DFT results

Ca5Cr3O12Cl (P63) (at 300 K) was studied in r2SCAN+U, where its lattice thermal conductivity along the a axis equals 1.1 W/m-K, its lattice thermal conductivity along the b axis equals 1.1 W/m-K and its κL along c equals 2.0 W/m-K.